Simulation summary

At the r2SCAN level, tetragonal Ta-Ir-Al compound TaIr4Al5 in P4/mmm, tetragonal shows a unit cell volume (Z = 1) of 140.3 Å³.

At the PBE+D3(BJ) level, monoclinic ordered Hf0.5Zr0.5S2 in C2/m, monoclinic shows a unit cell volume (12 atoms) of 260.8 Å³.

At the PBEsol+D3(BJ) level, monoclinic PbMg3TeSSe2 in Cm, monoclinic shows a unit cell volume of 432.7 Å³, a number of formula units Z of 2 and a volume per atom of 27.04 Å³.

At the r2SCAN level, tetragonal Nb-Cr compound Nb3Cr2 in P4/mmm, tetragonal shows a unit cell volume (Z = 2) of 153.1 Å³.

At the HSE06 level, tetragonal Zr-Ta-Al compound ZrTa2Al4 in I4/mmm, tetragonal shows a unit cell volume (Z = 2) of 243.6 Å³.

According to r2SCAN, orthorhombic Pu2Si3 (plutonium silicide) in Cmcm, orthorhombic has a unit cell volume of 405.0 Å³ and a number of formula units Z of 4.

According to r2SCAN, tetragonal Zr-Rh-Ag compound Zr4RhAg in P4/mmm, tetragonal has a unit cell volume of 122.1 Å³ and a number of atoms in the cell of 6.

According to r2SCAN, orthorhombic Mn-Fe-Co compound Mn5FeCo6 in Cmmm, orthorhombic has a unit cell volume of 275.0 Å³ and a number of atoms in the cell of 24.

At the r2SCAN level, TiTaCr in Amm2 shows a unit cell volume of 374.9 Å³ and a number of formula units Z of 8.

At the PBE level, orthorhombic ordered Cd0.2Hg0.4Zn0.4S in Imm2, orthorhombic shows a unit cell volume of 477.0 Å³ and a number of atoms in the cell of 20.

At the r2SCAN level, double perovskite Ba2ZnUO6 shows a unit cell volume (40 atoms) of 592.4 Å³ and a volume per atom of 14.81 Å³.

At the PET-OMAD-S (machine-learned potential) level, monoclinic HfSiC2 in Cm, monoclinic shows a unit cell volume of 203.5 Å³ and a number of atoms in the cell of 16.

According to rev-vdW-DF2, monoclinic ordered WReTe0.5S0.5Se3 in Pm, monoclinic has a unit cell volume (12 atoms) of 253.9 Å³.

At the vdW-DF-cx level, tetragonal Zn-In compound ZnIn2 in I4/mcm, tetragonal shows a unit cell volume of 265.4 Å³ and a number of formula units Z of 4.

According to TPSS, cubic Pd in Fm-3m, cubic has a unit cell volume (4 atoms) of 59.56 Å³.

At the PBEsol level, orthorhombic ordered Ti0.75Zr0.25C in Cmmm, orthorhombic shows a unit cell volume (16 atoms) of 170.3 Å³.